Crystal, Space group, Method, Width of hyperbolic range [eV], Mean interband ε2 from 800 to 2500 nm
orthorhombic Zr4AsP2, "Cmcm, orthorhombic", r2SCAN meta-GGA, 0.00, 41
tetragonal ZrTi2Nb, "P4/mmm, tetragonal", r2SCAN meta-GGA, 0.00, 48
rhombohedral Y3Ir8Zn, "R3m, rhombohedral", r2SCAN meta-GGA, 0.00, 59
tetragonal NiRh6Pt, "P4/mmm, tetragonal", r2SCAN meta-GGA, 0.00, 79
MoRhPd, I4mm, r2SCAN meta-GGA, 0.00, 73
orthorhombic La3Cu4Zn4, "Immm, orthorhombic", r2SCAN meta-GGA, 0.00, 53
orthorhombic PdN2Se, "Cmcm, orthorhombic", r²SCAN+rVV10, 0.58, 3.6
orthorhombic ZrPdZn2, "Cmcm, orthorhombic", r2SCAN meta-GGA, 0.00, 39
monoclinic RhGeS3, "P2_1/m, monoclinic", r²SCAN+rVV10, 0.08, 9.7
tetragonal Mg2PtAu, "P4/mmm, tetragonal", r2SCAN meta-GGA, 0.00, 38
monoclinic Y6Sb2PTe3, "C2/m, monoclinic", r²SCAN+rVV10, 0.00, 14
monoclinic Cu3Sn4, "C2/m, monoclinic", r2SCAN meta-GGA, 0.00, 68
orthorhombic Nb6VAu, "Cmmm, orthorhombic", r2SCAN meta-GGA, 0.00, 77
orthorhombic Zr7Co2Pt2, "Imm2, orthorhombic", r2SCAN meta-GGA, 0.00, 50
orthorhombic Rh5PtZn6, "Cmmm, orthorhombic", r2SCAN meta-GGA, 0.00, 16
rhombohedral Pd2BiAs, "R-3m, rhombohedral", r2SCAN meta-GGA, 0.00, 35
tetragonal SrScPd2Al, "I-4m2, tetragonal", r2SCAN meta-GGA, 0.00, 26
orthorhombic SrPdZn2Ga, "Imm2, orthorhombic", r2SCAN meta-GGA, 0.00, 33
MgZn6Al2, Immm, r2SCAN meta-GGA, 0.00, 76
rhombohedral Sc5Zr3N8, "R-3m, rhombohedral", r2SCAN meta-GGA, 0.00, 1.2
tetragonal TaNbFe, "I4mm, tetragonal", r2SCAN meta-GGA, 0.00, 44
hexagonal Sc3Ir2In3, "P-62m, hexagonal", r2SCAN meta-GGA, 0.00, 44
tetragonal La2Ir4AuGe3, "P-4m2, tetragonal", r2SCAN meta-GGA, 0.00, 33
orthorhombic ScCd7, "Cmcm, orthorhombic", r2SCAN meta-GGA, 0.00, 51